Computed values

formula & symmetry & method & result \\
\hline
monoclinic Rb2S4Te & C2/m, no. 12 & r2SCAN+rVV10 & mean atoms-in-molecules (AIM) basin volume for Rb 26.9 Å³; mean atoms-in-molecules (AIM) basin volume for Te 33.4 Å³; mean atoms-in-molecules (AIM) basin volume for S 28.6 Å³ \\
monoclinic AsCsCuK & P2_1/m, no. 11 & r2SCAN+rVV10 & m_h* (∥ b) 0.79 m_e; hole effective mass at 3 degrees from the crystallographic a direction 1.0 m_e; valence-band hole effective mass at an angle of 3° to the reciprocal axis c* 2.6 m_e \\
CdI2-type titanium ditelluride & - & vdW-DF2 & lowest optical phonon frequency at Γ (imaginary shown as negative) 88.94 cm⁻¹ \\
SrRu2Sb2 & I4/mmm & DFT (r2SCAN) & electric field gradient V_zz at Sr -4.62 ×10²¹ V/m²; η_Q(Sr) 0.00; absolute value of the nuclear quadrupole coupling constant of strontium 34.1 MHz; frequency of the uppermost Sr NQR line 5.68 MHz; electric field gradient V_zz at Ru -0.23 ×10²¹ V/m²; η_Q(Ru) 0.00 \\
Tl2ScPuSe4 & P2/m & r2SCAN+rVV10 & absolute local spin moment on Pu including SOC 4.62 Bohr magnetons \\
trigonal Ag3Mg2O6Sb & P3_112, no. 151 & DFT (r2SCAN) & E_form -1.62 eV atom⁻¹ \\
Gd3Bi5O12 & I-43m & DFT (r2SCAN) & energy above hull (E_hull) 0.0 meV/atom; cohesive energy per atom 5.12 eV atom⁻¹; density 8.35 g/cm^3; SOC-corrected formation energy -2.139 eV atom⁻¹ \\
rhombohedral CsPrS2 & R-3m, no. 166 & r2SCAN+rVV10 & upper limit of the phonon spectrum 280 cm⁻¹; highest zone-centre LO frequency 280 cm⁻¹; phonon band center 145 cm⁻¹; Debye temperature Θ_D based on the mean phonon frequency ⟨ω⟩ 278 K; largest gap in the vibrational density of states (VDOS) 19 cm⁻¹; ZPE 26.9 meV/atom \\
monoclinic FS2TlZr & P2_1/m, no. 11 & DFT (r2SCAN) & energy above hull (E_hull) 20 meV/atom; cohesive energy per atom 4.88 eV atom⁻¹; density 5.25 g/cm^3; SOC-corrected formation energy -1.933 eV atom⁻¹ \\
monoclinic Cl6Fe2Pd & C2/c, no. 15 & r2SCAN+U+rVV10 & energy above hull (E_hull) 103 meV/atom; density 3.34 g/cm^3 \\
NaAsSe2 & Pbca & optB86b-vdW & E_form -0.55 eV atom⁻¹ \\
monoclinic Cu2Ir & C2/m, no. 12 & DFT (r2SCAN) & C44 114 GPa; C55 59.6 GPa; C66 87.7 GPa; C15 -26.8 GPa; C25 -11.6 GPa; C35 54.3 GPa \\